First-principles data

## SrSmCuTe3 (strontium samarium copper telluride) (Cmcm)
r2SCAN+rVV10 results
mean electron effective mass: 0.54 electron masses

## KCdP (potassium cadmium phosphide) (P-6m2)
HLE16 results
mean electron effective mass: 0.12 electron masses

## α-tungsten(VI) oxide (P4/ncc), -0.75% uniaxial strain along [001]
r²SCAN results
mean electron effective mass: 0.30 electron masses
measured: unstrained WO3 (P21/c): electron mass = 0.9 m_e (298 K, approximate value)

## CaHMgSb (P-6m2)
TM results
remark: doubtful
mean electron effective mass: 0.38 electron masses

## Mg5Se2STe2 (Cm)
PBEsol+D3(BJ) results
mean electron effective mass: 0.19 electron masses

## C12H17NO2S4 (P-1)
r2SCAN+rVV10 results
mean electron effective mass: 4.20 electron masses

## LiPbIrH6 (F-43m)
TASK results
mean electron effective mass: 0.49 electron masses

## SnSSe (C2/c), sheet, 1 layer
r2SCAN+D3(BJ) results
remark: doubtful
mean electron effective mass: 0.35 electron masses

## BiFe2O9Si2 (P1)
r2SCAN+U+rVV10 results
mean electron effective mass: 8.50 electron masses

## barium bismuth niobate (Cmc21)
r²SCAN results
mean electron effective mass: 0.87 electron masses

## ε-bismuth(III) oxide (Pccn), -2.4% biaxial strain in the (001) plane
GGA-PBEsol results
mean electron effective mass: 0.51 electron masses

## Tl2OsBr6 (thallium osmium bromide) (I4/mmm)
r2SCAN+rVV10 results
mean electron effective mass: 3.50 electron masses

## InGaMgO4 (indium gallium magnesium oxide) (R3m)
GGA-PBEsol results
mean electron effective mass: 0.24 electron masses

## FrLi3Cl4 (Cmcm)
r²SCAN results
mean electron effective mass: 0.44 electron masses

## AuF6P (C2/c)
GGA-PBEsol results
mean electron effective mass: 0.96 electron masses

## CsP2S8Ti (Cc)
r2SCAN+rVV10 results
mean electron effective mass: 49.00 electron masses